Simulation summary

According to HSE06 hybrid DFT, CuRe2N4H12O8 (P-1, no. 2) has a calculated energy band gap of 3.9 eV.

According to HSE06+D3(BJ), vanadium(V) sulfide (P2_1/m, no. 11) (biaxially strained by +1% in the (001) plane, cell otherwise fixed) has a calculated energy band gap of 0.5 eV.